FeSi (C2/m, monoclinic) / r²SCAN / volume of the unit cell (8 atoms) 88.32 Å³
ordered Mg₀.₇₅Cd₀.₂₅S (Cmmm, orthorhombic) / r2SCAN+rVV10 / unit cell volume (16 atoms) 291.2 Å³
ScHfZnIn (P4mm) / PBEsol / volume of the conventional unit cell 77.33 Å³ / number of formula units Z 1
ordered W₀.₆₂₅Mo₀.₃₇₅ (P4/mmm, tetragonal) / HSEsol / cell volume 123.1 Å³ / number of atoms in the cell 8
willemite-II Si₃N₄ (I4̄3d, cubic) / TPSS / cell volume V 270.4 Å³ / number of formula units Z 4
CaPbAl₄O₈ (Imm2, orthorhombic) / r²SCAN / unit cell volume 359.8 Å³ / number of formula units Z 2
ZrRe4N8 (P63/mmc) / r²SCAN / unit cell volume (26 atoms) 299.3 Å³ / volume per atom 11.51 Å³
vacancy-ordered double perovskite Rb₂TeBr₆ / PBEsol / unit cell volume (36 atoms) 1233 Å³ / volume per atom 34.24 Å³
C16 Zr2Ni (I4/mcm) / r2SCAN+SOC / unit-cell volume 219.6 Å³ / number of formula units Z 4
C₆H₆N₂O₂Te (P1̄, triclinic) / r2SCAN+D3(BJ) / unit cell volume (34 atoms) 387.5 Å³
DyIrSi₃ (I4mm, tetragonal) / r²SCAN / cell volume (Z = 2) 170.7 Å³
CoPtNiAl (Pmmm, orthorhombic) / EAM (force field) / unit cell volume 51.95 Å³ / number of formula units Z 1